LaBiO2Te (#42)
functional: HSE
volume of the unit cell: 421.5 Å³
number of atoms in the cell: 20

Pt2InSbS2 (P21)
functional: r²SCAN
volume of the unit cell: 234.5 Å³
number of formula units Z: 2

Ca5MgTe5S (#8)
functional: r²SCAN
volume of the unit cell: 722.5 Å³
number of atoms in the cell: 24

SrCaSCl2 (#10)
functional: DFT-LDA
volume of the unit cell: 256.2 Å³
number of formula units Z: 2
volume per atom: 25.62 Å³

KHf2N3 (#164)
functional: r²SCAN
volume of the unit cell: 82.68 Å³
number of formula units Z: 1
volume per atom: 13.78 Å³

La2Ni2In (#127)
functional: GGA-PBE
volume of the unit cell (10 atoms): 228.3 Å³
volume per atom: 22.83 Å³

Se2PtS6 (C2/m)
functional: rVV10
volume of the unit cell (Z = 2): 388.0 Å³

Tl3NpCl6 (#14)
functional: r²SCAN+U
volume of the unit cell: 665.6 Å³
number of atoms in the cell: 20

Cu2Sn (#164)
functional: r²SCAN
volume of the unit cell: 93.57 Å³
number of atoms in the cell: 6
volume per atom: 15.59 Å³

Mo2NiPt (#25)
functional: SevenNet-0 (machine-learned potential)
volume of the unit cell (4 atoms): 58.00 Å³

Nb3TiO8 (#65)
functional: GGA-PBE
volume of the unit cell (24 atoms): 280.1 Å³

Rb2ZrF6 (#225)
functional: r²SCAN
volume of the unit cell (36 atoms): 678.4 Å³

SnPb2S2I2 (#12)
functional: HISS
volume of the unit cell (14 atoms): 484.4 Å³

WMoO6 (#4)
functional: GGA-PBEsol
volume of the unit cell (16 atoms): 223.0 Å³

In3GaSe2S2 (#160)
functional: DFT-LDA
volume of the unit cell (hexagonal axes): 603.9 Å³
number of formula units Z: 3

SnGe2SiO8 (#35)
functional: PET-MAD-S 1.6 (machine-learned potential)
volume of the unit cell: 230.1 Å³
number of formula units Z: 2

Cd2GeSe4 (#121)
functional: r²SCAN+rVV10
volume of the unit cell (Z = 2): 390.7 Å³

V4Al5Ga (#2)
functional: r²SCAN
volume of the unit cell: 143.2 Å³
number of atoms in the cell: 10

SrZn2 (#141)
functional: r²SCAN
volume of the unit cell (Z = 4): 303.8 Å³
volume per atom: 25.32 Å³

AuBi2 (#225)
functional: r²SCAN
volume of the unit cell (Z = 4): 346.9 Å³

Cs2S3 (Cmc21)
functional: GGA-PBE
volume of the unit cell (Z = 4): 734.9 Å³

AlTa8IO25 (#82)
functional: HSE
volume of the unit cell: 932.4 Å³
number of atoms in the cell: 70

LuTaO4 (#65)
functional: optB88-vdW
volume of the unit cell: 156.6 Å³
number of formula units Z: 2

Ti9C8As2 (P-3m1)
functional: GGA-PBEsol
volume of the unit cell (Z = 1): 220.6 Å³

orthorhombic SrPbO3 (Pnma)
functional: r²SCAN
volume of the unit cell (Z = 4): 295.8 Å³

antifluorite Na2S
functional: GGA-PBEsol
volume of the unit cell: 275.4 Å³
number of formula units Z: 4

CoRu (#51)
functional: r²SCAN
volume of the unit cell (Z = 2): 48.52 Å³

Sr6Co2Rh3O15 (R32)
functional: PBE+U
volume of the unit cell (hexagonal axes): 1055 Å³
number of formula units Z: 3

Co3Al (I4/mmm)
functional: HSE
remark: doubtful
volume of the unit cell: 95.67 Å³
number of atoms in the cell: 8
volume per atom: 11.96 Å³

LuFeC (#131)
functional: r²SCAN
volume of the unit cell: 87.66 Å³
number of formula units Z: 2
volume per atom: 14.61 Å³

InAlSb2 (Pmm2)
functional: PET-MAD-S 1.6 (machine-learned potential)
volume of the unit cell: 385.6 Å³
number of formula units Z: 3

HfSe5 (#63)
functional: r²SCAN+rVV10
volume of the unit cell (24 atoms): 624.2 Å³
volume per atom: 26.01 Å³